Calculated properties

DFT (r2SCAN) run on Ru1 S1 Si1 (P21/c) finished: total magnetic moment per atom = 0.00 μ_B/atom
r²SCAN+rVV10 run on Tl2InTe2Se2 (P-4m2) finished: total magnetic moment per atom = 0.00 μ_B/atom
DFT (PBE) run on ZrFe2Si2 (I4/mmm) finished: total magnetic moment per atom = 0.00 μ_B/atom
DFT (r2SCAN) run on Bi1 Cu1 S2 (Cmc21) finished: total magnetic moment per atom = 0.00 μ_B/atom